1. Mg3MnAu6 (P2_1/m): r2SCAN E_above_hull 25 meV per atom, cohesion energy 3.35 eV atom⁻¹, total DOS at the Fermi energy 0.32 per eV per atom, bare linear specific-heat coefficient γb 7.6 mJ/(mol K²), volumetric mass density 12.57 g/cm^3, formation energy E_f calculated with spin–orbit coupling (SOC) -0.465 eV atom⁻¹